Within r²SCAN+rVV10 with HSE06 band edges, a Sn-on-Sb substitution in BiSbTe₃ [R3m] is found to have an acceptor level (0/-) above E_v of 0.00 eV and an acceptor level (0/-) below E_c of 0.64 eV. Within HSE06+D3(BJ), SnBrI3 [P21] (at 4 GPa) (remark: doubtful) is found to have a lowest optical-branch frequency at the BZ center (negative for an imaginary mode) of 20.68 cm-1. Nb₅TiCN₅ [P3m1] was studied in DFT-r2SCAN, where its phonon-induced electrical resistivity parallel to the basal plane at 300 K equals 24.75 uOhm cm, its ρ_c (phonon-limited, 300 K) equals 225.5 uOhm cm, its total EPC strength λ equals 0.420 and its electron mean free path at 300 K equals 6.726 nm. Within r²SCAN+SOC, holes in Ca5Ta4O15 [P-3m1] is found to have a Seebeck coefficient α for a doping density of 1e+18/cm³ at 600 K of 706 μV K⁻¹, a Seebeck coefficient α for a doping density of 1e+19/cm³ at 600 K of 508 μV K⁻¹, a Seebeck coefficient α for a doping density of 1e+20/cm³ at 600 K of 316 μV K⁻¹ and a Seebeck coefficient α for a doping density of 1e+21/cm³ at 600 K of 164 μV K⁻¹. BaSr₂VF₈ [P2/m] was studied in r²SCAN+U, where its K_0 equals 70 GPa. CuVS2 [P63/mmc] was studied in DFT-HSE06, where its computed energy gap equals 0.6 eV. CaNi₂Ge₂ [I4/mmm] was studied in DFT-r2SCAN, where its plasma energy ħω_p equals 5.32 eV, its √⟨v_F²⟩ equals 5.51 ×10⁵ m/s, its λ × ρ_0 equals 9.82 ×10⁻¹⁶ Ω m², its smallest principal plasma frequency equals 5.30 eV, its maximum Drude plasma frequency equals 5.34 eV and its figure of merit ρλ along the optimal transport axis equals 9.11 ×10⁻¹⁶ Ω m². Within r²SCAN, against HSE06's band edges, Zn at an interstitial site in Ga₄SiO₈ [C2/m] is found to have a donor transition level below the conduction band minimum of 0.56 eV and a trap depth of the deepest defect level, relative to the nearest band edge of 0.74 eV. Na₂Ni₂B₁₂O₂₁ [C2/c] was studied in r²SCAN+U, where its magnetic moment per atom equals 0.0 μB per atom. C₁₈H₁₈N₂O₈ [P1̄] was studied in r²SCAN+rVV10, where its mean C Bader volume equals 8.3 Å^3, its mean H Bader volume equals 4.8 Å^3, its mean O Bader volume equals 16.9 Å^3 and its mean N Bader volume equals 14.4 Å^3. Within DFT-r2SCAN, Ru2HfSi [Fm-3m] is found to have a vibrational contribution to the free energy at 50 K of 38 meV/atom, a vibrational contribution to the free energy at 100 K of 36 meV/atom, a vibrational contribution to the free energy at 200 K of 22 meV/atom, a vibrational contribution to the free energy at 298 K of -2 meV/atom, a vibrational contribution to the free energy at 600 K of -118 meV/atom and a vibrational contribution to the free energy at 1000 K of -331 meV/atom. Within r²SCAN+rVV10, Rh₂SbTe₆ [Pnnm] is found to have a calculated density of 7.73 g/cm^3, a signed distance to the hull of all other phases (positive above) of 55 meV/atom, a crystal binding energy relative to isolated atoms of 3.59 eV/atom and a DOS at E_F of 0.39 per eV per atom. Within r²SCAN+rVV10, AmAtF [P4/nmm] is found to have an energy above the convex hull of 0.0 meV/atom, a calculated density of 9.53 g/cm^3 and a formation enthalpy with spin-orbit coupling of -2.506 eV/atom. C₁₀H₆Br₆HgN₂ [C2/m] was studied in r²SCAN+rVV10, where its 46 component of the elastic stiffness tensor in Voigt notation equals 0.5 GPa. Within r²SCAN+U+rVV10, K₂Mn₃I₈ [C2/m] is found to have a volume of 39 Å³/atom. CaCu(SeO₃)₂ [C2/c] was studied in DFT-r2SCAN, where its per-axis rms displacement of Ca atoms from equilibrium at 0 K equals 0.052 Å, its per-axis rms displacement of Cu atoms from equilibrium at 0 K equals 0.043 Å, its per-axis rms displacement of Se atoms from equilibrium at 0 K equals 0.040 Å and its per-axis rms displacement of O atoms from equilibrium at 0 K equals 0.063 Å. Within r²SCAN+U, NiTiO₃ [P1] is found to have a shear modulus G of 89.9 GPa, a tensile modulus of 235 GPa, a Poisson's ratio ν of 0.30, a calculated density of 5.07 g/cm^3, a bulk modulus B of 199 GPa and an elastic anisotropy index Aᵁ of 0.06. When NiTiO3 (R-3) is measured, the density is 5.08 g/cm³. La2Rh4AlGe3 [P-4m2] was studied in DFT-r2SCAN, where its absorption cross section per particle volume (C_abs/V) for a small sphere immersed in water, 400 to 700 nm equals 18 μm²/μm³ and its absorption cross section per particle volume (C_abs/V) for a small sphere immersed in water, 700 to 1350 nm equals 6.4 μm²/μm³. UGa3 [Pm-3m] was studied in DFT-r2SCAN, where its computed band gap in the presence of spin-orbit coupling equals 0.00 eV. In the lab, it shows a band gap of 0 eV (Cu3Au type, a metal, no gap). ZnSiN₂(010) on top of cubic ZnS(110) was studied in r²SCAN+rVV10, where its ideal work of separation (W_sep) equals 1.06 J/m², its shortest interfacial contact distance equals 1.98 Å and its interface dipole equals -0.272 eV. Within DFT-r2SCAN, Be₂ScWS₃O₃ [P1] is found to have a calculated density of 4.873 g/cm^3, a mean nearest-neighbour (NN) spacing of 1.855 Å, a cell parameter a of 5.459 Å, a lattice constant b of 5.482 Å, a cell parameter along the c axis of 5.678 Å and an average first-shell bond length around the Be site of 2.050 Å. Within DFT-r2SCAN, a neutral Se-site vacancy in Sr₂Cd₂P₂Se [R3̄m] is found to have a total magnetic moment difference (cell with one vacancy minus perfect cell) of 0.00 μB. Within r²SCAN with HSE06 band edges, the c-BN(110)–VIr interface (remark: this method failed its lab check) is found to have a Schottky barrier height for electrons of 3.04 eV and a Schottky barrier height for holes of 2.74 eV. Within DFT-r2SCAN, NaLiU₂S₅ [I4/m] is found to have a minimum lithium–sulfur bond distance d_min of 2.33 Å, a minimum uranium–sulfur bond distance d_min of 2.68 Å and a minimum sodium–sulfur bond distance d_min of 3.11 Å.